With DFT (r2SCAN), we obtain for Sc3Pd5 [Cmmm] a L* value of 75, a CIELAB red-green coordinate a* of -1, a colour coordinate b* of 4 and a CIE 1976 a,b chroma of 4. Calculations on GaCo2Fe [Fm-3m, #225] with SCAN yield an average DOS within approximately ±0.4 eV of the Fermi level of 0.465 states/eV per atom, a spin polarisation of the electronic states near the Fermi level of -14.67 % and a maximum spin magnetic moment on a single atom of 2.895 Bohr magnetons. With r2SCAN+U, we obtain for CoLi2Cl4 [P2/m, #10] a vibrational free energy F_vib at T = 50 K of 34 meV per atom, a vibrational free energy F_vib at T = 100 K of 31 meV per atom, a vibrational free energy F_vib at T = 200 K of 15 meV per atom, a vibrational free energy F_vib at T = 298 K of -12 meV per atom, a vibrational free energy F_vib at T = 600 K of -137 meV per atom and a vibrational free energy F_vib at T = 1000 K of -362 meV per atom. With r2SCAN+rVV10 with HSE06 band edges, we obtain for a nitrogen-on-selenium substitution in MoW2Se2S4 [P-6m2, #187] (at the chemical potential limit most favorable to the defect) a formation energy for E_F in the middle of the band gap of 1.08 eV. Calculations on BiPtMg3 [P2_1/m, #11] with DFT (r2SCAN) yield a ρλ figure of merit along the worst transport axis of 64.3 ×10⁻¹⁶ Ω m². With DFT (r2SCAN), we obtain for In4Pd2Sc5 [Pbam, #55] an avg. Bader vol. (Sc) of 12.4 Å³, an avg. Bader vol. (Pd) of 24.9 Å³ and an avg. Bader vol. (In) of 29.1 Å³. Calculations on C8H14N4NiO8 [C2/c, #15] with r2SCAN+rVV10 yield an effective electron mass in the b direction of 4.9 m_e, an electron effective mass along c of 5.8 m_e and a m_e* (⊥ bc) of 10 m_e. Calculations on Sc3GeN [P4/mbm, #127] with DFT (r2SCAN) yield a root-mean-square displacement of Sc along one axis at 0 K of 0.046 angstrom, a root-mean-square displacement of Ge along one axis at 0 K of 0.044 angstrom and a root-mean-square displacement of N along one axis at 0 K of 0.054 angstrom.